C<sub>4</sub>H<sub>4</sub>F<sub>3</sub>LiO<sub>6</sub>S [P2<sub>1</sub>/c, No. 14]; r²SCAN+rVV10; electron density-of-states effective mass: 5.1 m_e; effective density of states in the conduction band at 300 K: 2.9e+20 per cm³; energy offset of the second conduction band from the first: 0.00 eV; effective mass of holes: 6.4 m_e; density of states effective mass of holes: 5.2 m_e; effective density of states for holes at T = 300 K: 2.9e+20 per cm³
Nb<sub>2</sub>NiBi [P2<sub>1</sub>/m, No. 11], (010) biaxial strain, ε = +1%; r2SCAN; first-shell Ni bond distance (max.): 2.643 Å; (010) out-of-plane strain: -1.184 %
columbite-type magnesium metavanadate [Pbcn, No. 60]; r2SCAN; Pugh's ratio B/G: 2.23; longitudinal sound velocity: 7.65 km/s; transverse sound velocity: 4.05 km/s; Debye sound velocity v<sub>D</sub>: 4.53 km/s; Debye temperature: 624 K; amorphous limit of the lattice thermal conductivity: 1.9 W/m·K
ruthenium monophosphide [Pnma, No. 62]; RPA@r²SCAN; ΔE<sub>f</sub>: -0.54 eV atom⁻¹